Simulation summary

- Ti-Rh-Au compound TiRhAu (C2/c): DFT-r2SCAN mean distance d_avg of the 12 nearest atoms from the Au site 2.823 Å